r2SCAN meta-GGA run on MoCr3Pd12 in P4/mmm finished: distance to the convex hull = 15 meV atom⁻¹, cohesive energy E_c = 4.21 eV/atom, density of states at the Fermi level = 0.95 per eV per atom, band-structure Sommerfeld coefficient γ_band = 36.0 mJ/(mol K²), ρ = 10.7 g cm⁻³
r2SCAN meta-GGA run on Th-Pd compound Th3Pd4 in R-3 finished: distance to the convex hull = 10 meV atom⁻¹, cohesive energy E_c = 5.71 eV/atom, density of states at the Fermi level = 0.69 per eV per atom, band-structure Sommerfeld coefficient γ_band = 11.34 mJ/(mol K²), ρ = 11.69 g cm⁻³, energy of formation including the spin-orbit interaction = -0.840 eV/atom